Simulation summary

sodium bromite (NaBrO2) in C2/c, No. 15 by HSE -> calculated band gap 3.2 eV
(100) Cd2SeTe surface in Pmn2_1, No. 31, 8.9 Å film by PBE0@PBE -> calculated band gap 2.9 eV
ZnIn2 in I4/mcm, +1.6% uniaxial strain along [001] by PBE+D3(BJ) -> calculated band gap 0.0 eV
FeOsO4 in Pnc2 by r2SCAN+U -> calculated band gap 0.4 eV